| Compound | Symmetry | Functional | Bulk modulus [GPa] |
|---|---|---|---|
| AlZn$_{6}$CuBa$_{2}$ | R$\bar{3}$m | r2SCAN | 55 |